Calculated properties

Task: estimate the DFT (r2SCAN) result for Sr2ZnPN (No. 11) (at 300 K).
Answer: 50% thermal conductivity accumulation frequency 55 1/cm and 90% thermal conductivity accumulation frequency 137 1/cm

Task: estimate the r2SCAN with HSE06 band edges result for F on O's site in scheelite-type KTcO4 (I41/a).
Answer: (0/+) CTL above the VBM 3.01 eV and (0/+) CTL below the CBM 1.76 eV

Task: estimate the DFT (r2SCAN) result for Y3Ru2Ir (No. 123).
Answer: width of the hyperbolic frequency range 0.00 eV and average imaginary part of the interband relative permittivity (800–2500 nm) 23

Task: estimate the DFT (r2SCAN) result for LiVO2(TeO3) (P212121) (remark: signs depend on the cell's orientation).
Answer: NLO coefficient d14 2.90 pm/V